First-principles data

formula & space group & theory & net moment per formula unit [μB] \\
\hline
Rb2UBrCl6 & P1 & r²SCAN+U & 1.0 \\